Simulation summary

Calculations on Ac1 Ba15 La1 O48 Sn15 (P1, No. 1) with B3LYP yield a unit-cell volume (80 atoms) of 1189 Å³.
Calculations on Au1 Sn1 Zr1 (Pnma, No. 62) with DFT (PBEsol) yield a cell volume V of 242.2 Å³ and a number of formula units Z of 4.
Calculations on In4 P6 S18 (P21/c, No. 14) with vdW-DF-cx yield a conventional cell volume (Z = 2) of 1242 Å³ and a volume per atom of 22.18 Å³.
With SCAN+rVV10, we obtain for In2 La1 Sb1 Te6 (Pm, No. 6) a volume of the unit cell (10 atoms) of 364.2 Å³.
With PET-OMat-S (machine-learned potential), we obtain for Be1 S3 Se1 Zn3 (P3m1, No. 156) a unit cell volume (8 atoms) of 156.7 Å³.
With MS1, we obtain for C1 N1 Nb2 Ti2 (P3m1, No. 156) a unit cell volume of 79.88 Å³ and a number of formula units Z of 1.
Calculations on TaNbC2 (P-6) with DFT (PBEsol) yield a cell volume V of 143.1 Å³, a number of atoms in the cell of 12 and a volume per atom of 11.92 Å³.
Calculations on Ba4 O15 Pt1 Sm4 Zn3 (P63mc, No. 186) with r2SCAN meta-GGA yield a cell volume V of 793.3 Å³ and a number of formula units Z of 2.
With r²SCAN+rVV10, we obtain for Fe1 Si1 Ti1 (P-62m, No. 189) a cell volume (9 atoms) of 117.7 Å³.
Calculations on rhombohedral Sb2Se3 with DFT-LDA yield a volume of the unit cell (hexagonal axes) of 382.8 Å³ and a number of atoms in the cell of 15.
With SevenNet-0 (machine-learned potential), we obtain for Al1 As2 Ga3 Sb2 (R3m, No. 160) a unit cell volume (hexagonal axes) of 644.9 Å³ and a number of formula units Z of 3.
Calculations on Mg8 P1 Pd40 Sb7 (I4/mmm, No. 139) with r2SCAN meta-GGA yield a volume of the conventional unit cell of 1864 Å³ and a number of atoms in the cell of 112.
With PBE+D3, we obtain for Br1 S1 Sb1 (Pnma, No. 62) a volume of the unit cell of 313.4 Å³, a number of atoms in the cell of 12 and a volume per atom of 26.12 Å³.
With r2SCAN meta-GGA, we obtain for Co1 Nb1 S6 Ti2 (R-3, No. 148) a unit cell volume (hexagonal axes, Z = 3) of 518.7 Å³.
With DFT (PBEsol), we obtain for BaZn2AgGe (I4mm) a volume of the unit cell of 215.0 Å³ and a number of formula units Z of 2.
With DFT (PBEsol), we obtain for Ga2 Pt3 Sr1 (P6/mmm, No. 191) a unit cell volume of 108.3 Å³ and a number of atoms in the cell of 6.